With rVV10, we obtain for monoclinic ordered Sn0.75Ge0.25Se2 (space group P2/m) a cell volume (12 atoms) of 312.9 Å³.
With r2SCAN, we obtain for orthorhombic HfFe6Be6 (space group Immm) a unit cell volume (Z = 2) of 272.5 Å³ and a volume per atom of 10.48 Å³.
With MACE-MPA-0 (machine-learned potential), we obtain for tetragonal P2OTe2 (space group P4/nmm) a unit cell volume (Z = 2) of 209.7 Å³.
With r2SCAN, we obtain for LaAuIn (space group Pnma) a unit cell volume of 307.7 Å³ and a number of atoms in the cell of 12.
With r2SCAN, we obtain for TiAl3-type TaPd3 a conventional cell volume of 122.0 Å³, a number of atoms in the cell of 8 and a volume per atom of 15.25 Å³.
With TM, we obtain for trigonal Ta2TiSiC4 (space group P3m1) a unit cell volume (Z = 1) of 102.1 Å³.
Calculations on trigonal MgZn5STe5 (space group P3m1) with r2SCAN yield a unit cell volume of 334.1 Å³, a number of atoms in the cell of 12 and a volume per atom of 27.85 Å³.
With PBEsol, we obtain for rhombohedral YGa5AlN7 (space group R3m) a cell volume V (hexagonal axes, Z = 3) of 417.8 Å³.